{"formula": "Ba6N2Te3", "sg": "R-3c", "case": "300 K", "xc": "r2SCAN+rVV10", "lattice component of thermal conductivity (κ_l) [W/m-K]": 0.89, "κ_L (isotopically pure) [W/m-K]": 0.90, "lattice contribution to the thermal conductivity with 100 nm grains [W/m-K]": 0.75, "thermal diffusivity due to phonons [mm²/s]": 0.76, "C_V [MJ/(m³ K)]": 1.18, "heat-capacity-weighted anharmonic linewidth-to-frequency ratio in percent": 4.1}
{"formula": "Cu2ZnSnSeS3", "sg": "P1", "xc": "r2SCAN meta-GGA", "mean atomic volume [Å³ per atom]": 20.6}
{"formula": "LuBa3B9O18", "sg": "P6_3/m", "xc": "r2SCAN meta-GGA", "E_hull [meV per atom]": 3, "E_coh per atom [eV atom⁻¹]": 6.72, "density [g/cc]": 4.30}
{"formula": "Ta3SeBr7", "sg": "P3m1", "xc": "r2SCAN+rVV10 shifted to the HSE06 gap", "theoretical absorption threshold measured from the band-gap energy [eV]": 0.00, "threshold energy for direct absorption of 10 per micrometer [eV]": 1.88, "absorption coefficient at 589 nm from direct transitions [per μm]": 4.6, "maximum theoretical PV efficiency for a 0.5-micrometer-thick absorber (direct absorption only) [%]": 29.5}